GaVO4 (gallium orthovanadate) in I-4, #82, n-type carriers by r2SCAN+SOC => Seebeck coefficient at 300 K and a carrier concentration of 1e+18 cm⁻³ -589 μV/K, Seebeck coefficient at 300 K and a carrier concentration of 1e+19 cm⁻³ -392 μV/K, Seebeck coefficient at 300 K and a carrier concentration of 1e+20 cm⁻³ -202 μV/K, Seebeck coefficient at 300 K and a carrier concentration of 1e+21 cm⁻³ -64 μV/K